First-principles data

According to HSE06+SOC, AgVTeO6 in P-31c has a undoped Seebeck coefficient with scattering by density of states (600 K) of -711 μV/K and a undoped Seebeck coefficient with scattering by density of states (900 K) of -516 μV/K.
At the HSE06+SOC level, ZrBr in R-3m shows a undoped Seebeck coefficient with scattering by density of states (300 K) of 284 μV/K, a undoped Seebeck coefficient with scattering by density of states (600 K) of 182 μV/K and a undoped Seebeck coefficient with scattering by density of states (900 K) of 144 μV/K.
According to r2SCAN+SOC, Fe2P-type Pt2Ge (remark: The undoped crystal's own electrons and holes change the coefficient by 10 μV/K or more up to 10²¹ per cm³ at 300 K, up to 10²¹ at 600 K and up to 10²¹ at 900 K, and the second set's often at heavier doping and lower temperature too. Those values hang on the overlap, and on giving electrons and holes the same relaxation time. HSE06 gives these bands no gap) has a undoped Seebeck coefficient with scattering by density of states (300 K) of -6 μV/K, a undoped Seebeck coefficient with scattering by density of states (600 K) of -11 μV/K and a undoped Seebeck coefficient with scattering by density of states (900 K) of -16 μV/K.
At the HSE06+SOC level, Si2Te in No. 63 shows a undoped Seebeck coefficient with scattering by density of states (300 K) of -13 μV/K, a undoped Seebeck coefficient with scattering by density of states (600 K) of 0 μV/K and a undoped Seebeck coefficient with scattering by density of states (900 K) of 12 μV/K.
According to r2SCAN+SOC, Ca3Pb in Pm-3m (remark: The undoped crystal's own electrons and holes change the coefficient by 10 μV/K or more up to 10²⁰ per cm³ at 300 K, up to 10²¹ at 600 K and up to 10²¹ at 900 K, and the second set's often at heavier doping and lower temperature too. Those values, of which some even have their sign reversed, hang on the overlap, and on giving electrons and holes the same relaxation time. r2SCAN can close a real gap. HSE06 gives these bands no gap) has a undoped Seebeck coefficient with scattering by density of states (300 K) of -37 μV/K, a undoped Seebeck coefficient with scattering by density of states (600 K) of -64 μV/K and a undoped Seebeck coefficient with scattering by density of states (900 K) of -71 μV/K.
At the r2SCAN+SOC level, BaMg2Bi2 in No. 164 (remark: The undoped crystal's own electrons and holes change the coefficient by 10 μV/K or more up to 10¹⁸ per cm³ at 600 K and up to 10¹⁹ at 900 K, and the second set's often at heavier doping and lower temperature too. Those values hang on the gap, and on giving electrons and holes the same relaxation time. r2SCAN usually makes a gap too narrow. HSE06 gives these bands a gap of 0.50 eV) shows a undoped Seebeck coefficient with scattering by density of states (300 K) of 730 μV/K, a undoped Seebeck coefficient with scattering by density of states (600 K) of 350 μV/K and a undoped Seebeck coefficient with scattering by density of states (900 K) of 233 μV/K.
At the r2SCAN+SOC level, TiSn2O4 in P42/mbc (remark: The undoped crystal's own electrons and holes change the coefficient by 10 μV/K or more up to 10¹⁸ per cm³ at 900 K, and the second set's often at heavier doping and lower temperature too. Those values hang on the gap, and on giving electrons and holes the same relaxation time. r2SCAN usually makes a gap too narrow) shows a undoped Seebeck coefficient with scattering by density of states (600 K) of 224 μV/K and a undoped Seebeck coefficient with scattering by density of states (900 K) of 193 μV/K.
According to r2SCAN+SOC, Pt3Ga7 in Im-3m (remark: The undoped crystal's own electrons and holes change the coefficient by 10 μV/K or more up to 10²¹ per cm³ at 300 K, up to 10²¹ at 600 K and up to 10²¹ at 900 K, and the second set's often at heavier doping and lower temperature too. Those values, of which some even have their sign reversed, hang on the overlap, and on giving electrons and holes the same relaxation time. HSE06 gives these bands no gap) has a undoped Seebeck coefficient with scattering by density of states (300 K) of -10 μV/K, a undoped Seebeck coefficient with scattering by density of states (600 K) of -18 μV/K and a undoped Seebeck coefficient with scattering by density of states (900 K) of -24 μV/K.
According to r2SCAN+SOC, Cd2Ge2AsP3 in No. 5 (remark: The undoped crystal's own electrons and holes change the coefficient by 10 μV/K or more up to 10¹⁸ per cm³ at 900 K, and the second set's often at heavier doping and lower temperature too. Those values hang on the gap, and on giving electrons and holes the same relaxation time. r2SCAN usually makes a gap too narrow. HSE06 gives these bands a gap of 1.34 eV) has a undoped Seebeck coefficient with scattering by density of states (600 K) of -781 μV/K and a undoped Seebeck coefficient with scattering by density of states (900 K) of -520 μV/K.
At the HSE06+SOC level, Cu2HgSnS4 in No. 31 shows a undoped Seebeck coefficient with scattering by density of states (600 K) of -607 μV/K and a undoped Seebeck coefficient with scattering by density of states (900 K) of -395 μV/K.
At the HSE06+SOC level, BaAgBiSe3 in No. 11 shows a undoped Seebeck coefficient with scattering by density of states (600 K) of -822 μV/K and a undoped Seebeck coefficient with scattering by density of states (900 K) of -559 μV/K.
According to r2SCAN+SOC, YRhGe2 in Immm (remark: The undoped crystal's own electrons and holes change the coefficient by 10 μV/K or more up to 10²¹ per cm³ at 300 K, up to 10²¹ at 600 K and up to 10²¹ at 900 K, and the second set's often at heavier doping and lower temperature too. Those values, of which some even have their sign reversed, hang on the overlap, and on giving electrons and holes the same relaxation time) has a undoped Seebeck coefficient with scattering by density of states (300 K) of 0 μV/K, a undoped Seebeck coefficient with scattering by density of states (600 K) of -1 μV/K and a undoped Seebeck coefficient with scattering by density of states (900 K) of -5 μV/K.
At the r2SCAN+SOC level, Sc2Se3 in No. 70 (remark: The undoped crystal's own electrons and holes change the coefficient by 10 μV/K or more up to 10¹⁸ per cm³ at 900 K, and the second set's often at heavier doping and lower temperature too. Those values hang on the gap, and on giving electrons and holes the same relaxation time. r2SCAN usually makes a gap too narrow. HSE06 gives these bands a gap of 1.30 eV) shows a undoped Seebeck coefficient with scattering by density of states (600 K) of 289 μV/K and a undoped Seebeck coefficient with scattering by density of states (900 K) of 183 μV/K.
At the r2SCAN+SOC level, Ba2Bi2O2S3 in No. 12 shows a undoped Seebeck coefficient with scattering by density of states (900 K) of 56 μV/K.
At the HSE06+SOC level, GeSi2As3 in No. 12 shows a undoped Seebeck coefficient with scattering by density of states (600 K) of -364 μV/K and a undoped Seebeck coefficient with scattering by density of states (900 K) of -87 μV/K.
At the r2SCAN+SOC level, Ag2CuVTe4 in No. 111 (remark: The undoped crystal's own electrons and holes change the coefficient by 10 μV/K or more up to 10¹⁸ per cm³ at 600 K and up to 10¹⁹ at 900 K, and the second set's often at heavier doping and lower temperature too. Those values hang on the gap, and on giving electrons and holes the same relaxation time. r2SCAN usually makes a gap too narrow) shows a undoped Seebeck coefficient with scattering by density of states (300 K) of 939 μV/K, a undoped Seebeck coefficient with scattering by density of states (600 K) of 471 μV/K and a undoped Seebeck coefficient with scattering by density of states (900 K) of 320 μV/K.
At the r2SCAN+SOC level, TmMgGa in No. 189 (remark: The undoped crystal's own electrons and holes change the coefficient by 10 μV/K or more up to 10²⁰ per cm³ at 300 K, up to 10²¹ at 600 K and up to 10²¹ at 900 K, and the second set's often at heavier doping and lower temperature too. Those values, of which some even have their sign reversed, hang on the overlap, and on giving electrons and holes the same relaxation time. r2SCAN can close a real gap. In the DFT code and without spin-orbit coupling, HSE06 gives these bands no gap) shows a undoped Seebeck coefficient with scattering by density of states (300 K) of 9 μV/K, a undoped Seebeck coefficient with scattering by density of states (600 K) of 11 μV/K and a undoped Seebeck coefficient with scattering by density of states (900 K) of 8 μV/K.
According to HSE06+SOC, NaCdAs in Pnma has a undoped Seebeck coefficient with scattering by density of states (300 K) of -207 μV/K, a undoped Seebeck coefficient with scattering by density of states (600 K) of -96 μV/K and a undoped Seebeck coefficient with scattering by density of states (900 K) of -69 μV/K.
According to r2SCAN+SOC, AgCdGaTe3 in No. 8 (remark: The undoped crystal's own electrons and holes change the coefficient by 10 μV/K or more up to 10¹⁹ per cm³ at 600 K and up to 10¹⁹ at 900 K, and the second set's often at heavier doping and lower temperature too. Those values, of which some even have their sign reversed, hang on the gap, and on giving electrons and holes the same relaxation time. r2SCAN usually makes a gap too narrow. HSE06 gives these bands a gap of 0.61 eV) has a undoped Seebeck coefficient with scattering by density of states (300 K) of -388 μV/K, a undoped Seebeck coefficient with scattering by density of states (600 K) of -196 μV/K and a undoped Seebeck coefficient with scattering by density of states (900 K) of -134 μV/K.
According to r2SCAN+SOC, Cd2SnSiP4 in No. 82 has a undoped Seebeck coefficient with scattering by density of states (900 K) of -830 μV/K.
According to r2SCAN+SOC, RbCu2TaTe4 in Ama2 (remark: The undoped crystal's own electrons and holes change the coefficient by 10 μV/K or more up to 10¹⁸ per cm³ at 900 K, and the second set's often at heavier doping and lower temperature too. Those values hang on the gap, and on giving electrons and holes the same relaxation time. r2SCAN usually makes a gap too narrow. HSE06 gives these bands a gap of 1.70 eV) has a undoped Seebeck coefficient with scattering by density of states (900 K) of 613 μV/K.
According to HSE06+SOC, PbSn3Te4 in No. 221 has a undoped Seebeck coefficient with scattering by density of states (300 K) of 32 μV/K, a undoped Seebeck coefficient with scattering by density of states (600 K) of 16 μV/K and a undoped Seebeck coefficient with scattering by density of states (900 K) of 16 μV/K.
According to HSE06+SOC, ScSeS in No. 12 has a undoped Seebeck coefficient with scattering by density of states (600 K) of -279 μV/K and a undoped Seebeck coefficient with scattering by density of states (900 K) of -292 μV/K.
At the r2SCAN+SOC level, KPd2O3 in No. 166 (remark: The undoped crystal's own electrons and holes change the coefficient by 10 μV/K or more up to 10¹⁹ per cm³ at 600 K and up to 10²⁰ at 900 K, and the second set's often at heavier doping and lower temperature too. Those values hang on the gap, and on giving electrons and holes the same relaxation time. r2SCAN usually makes a gap too narrow. HSE06 gives these bands a gap of 1.71 eV) shows a undoped Seebeck coefficient with scattering by density of states (300 K) of 844 μV/K, a undoped Seebeck coefficient with scattering by density of states (600 K) of 405 μV/K and a undoped Seebeck coefficient with scattering by density of states (900 K) of 276 μV/K.